Calculated properties

| Formula | Symmetry | Theory | Lowest Γ-point optical phonon frequency from a machine-learned potential (negative if imaginary) [cm⁻¹] | ω_max(Γ) (MLIP, no LO-TO splitting) [cm⁻¹] | Lowest vibrational wavenumber among modes that double the unit cell (machine-learned force field, negative when imaginary) [cm⁻¹] | Most negative phonon frequency (MLIP, 0 if no imaginary modes) [cm⁻¹] | Upper limit of the phonon spectrum predicted by an ML potential [cm⁻¹] | Mean phonon frequency ⟨ω⟩ (MLIP) [cm⁻¹] |
|---|---|---|---|---|---|---|---|---|
| tetragonal MgZnO₂ | P4/nmm, tetragonal | a learned potential, harmonic, on a structure that the potential relaxed and DFT didn't | 134 | 608 | 83 | 0 | 719 | 347 |